{"formula": "Ti5Sn3O", "sg": "P63/mcm, #193", "xc": "DFT (PBEsol)", "unit-cell volume [Å³]": 292.3, "number of atoms in the cell": 18}